First-principles data

SnGa5 [Immm] by r2SCAN => ε″ (interband, 3 eV) 5.4, ε″ (interband, 5 eV) 1.5
ZnRh4Zr2Mg [R-3m] by r2SCAN => ε″ (interband, 3 eV) 12, ε″ (interband, 5 eV) 13